Computed values

## NaZnAs in P-6m2
r2SCAN results
conventional cell volume: 67.41 Å³
number of atoms in the cell: 3
volume per atom: 22.47 Å³

## Ba$_2$CuAlS$_4$ (barium copper aluminum sulfide) in Fddd
PBE results
conventional cell volume (Z = 8): 1596 Å³
volume per atom: 24.94 Å³

## SnBi$_4$Te$_7$ (tin bismuth telluride) in P$\bar{3}$m1
rev-vdW-DF2 results
conventional cell volume: 411.6 Å³
number of atoms in the cell: 12

## Ti2CO in R-3m
PBE results
conventional cell volume (hexagonal axes): 121.4 Å³
number of atoms in the cell: 12

## rock-salt ZnS in Fm$\bar{3}$m
r2SCAN results
conventional cell volume (8 atoms): 129.7 Å³

## intermetallic Fe$_3$Co$_2$PtNi$_6$ in Pm
PBEsol results
conventional cell volume (Z = 1): 132.4 Å³

## intermetallic NiAuCu$_2$In$_8$ in I4/mmm
PET-OMat-S (machine-learned potential) results
conventional cell volume (Z = 2): 527.6 Å³

## ZrTa$_6$C$_7$ (zirconium tantalum carbide) in R$\bar{3}$m
PBEsol results
conventional cell volume (hexagonal axes): 468.7 Å³
number of atoms in the cell: 42

## Ba2Te3 in I41md
PET-OMAD-S (machine-learned potential) results
conventional cell volume (20 atoms): 721.0 Å³

## CaTi2O4-type FeCr$_2$O$_4$
r2SCAN+U results
conventional cell volume (Z = 4): 268.5 Å³

## VO$_2$ (vanadium oxide) in I4$_1$/amd
PBEsol results
conventional cell volume: 127.5 Å³
number of atoms in the cell: 12
volume per atom: 10.62 Å³

## La2NiO3F2 in Cccm
r2SCAN+U results
conventional cell volume (32 atoms): 425.6 Å³